CaSn2 intermetallic in R-3m, #166 | r2SCAN+rVV10, harmonic | band-edge frequency ratio f_upper/f_lower of the first phononic bandgap calculated with r2SCAN (1 if no gap exists): 1.37 | E_ZPE (r2SCAN): 23.1 meV/atom | harmonic vibrational entropy at 298 K from r2SCAN: 123.0 J/(mol K)